DFT results

[DFT-PBEsol] MnCoCd2 in P4/mmm, tetragonal: cell volume V = 62.22 Å³, number of formula units Z = 1, volume per atom = 15.55 Å³